DFT results

| Compound | Symmetry | Method | Result |
|---|---|---|---|
| galena (PbS) | - | LAK | unit cell volume (Z = 4) 227.5 Å³ |
| tetragonal NTa | I4₁md, No. 109 | r2SCAN meta-GGA | unit cell volume 86.58 Å³; number of formula units Z 4 |
| orthorhombic CrO₇ScTa | Ima2, No. 46 | r²SCAN+rVV10 | unit cell volume 552.4 Å³; number of atoms in the cell 40 |
| monoclinic CuNdTe₂ | P2₁/c, No. 14 | r2SCAN meta-GGA | unit cell volume 437.9 Å³; number of atoms in the cell 16; volume per atom 27.37 Å³ |
| monoclinic Ba₈Pd₂Pt | C2/m, No. 12 | r2SCAN meta-GGA | conventional cell volume 1036 Å³; number of formula units Z 2 |
| Mg2STe | P3m1 | DFT (PBEsol) | unit cell volume 220.3 Å³; number of formula units Z 2 |
| monoclinic Cs₂NpPd₂Se₄ | C2/m, No. 12 | r²SCAN+rVV10 | unit cell volume (18 atoms) 511.4 Å³ |
| monoclinic FGeLiO₂ | P2₁/m, No. 11 | r²SCAN+rVV10 | conventional cell volume (Z = 10) 438.0 Å³; volume per atom 8.760 Å³ |
| tetragonal Au₂InZr₃ | P4/mmm, No. 123 | DFT-LDA | unit-cell volume 115.1 Å³; number of formula units Z 1 |
| Cs4Ge2BrCl7 | Cm | r²SCAN+rVV10 | cell volume (28 atoms) 969.1 Å³ |
| Sr2Mg3ZnSn4 | P-4m2 | r2SCAN meta-GGA | unit cell volume (10 atoms) 270.3 Å³; volume per atom 27.03 Å³ |
| B2 AgMg | Pm-3m, No. 221 | r2SCAN meta-GGA | cell volume (Z = 1) 36.06 Å³ |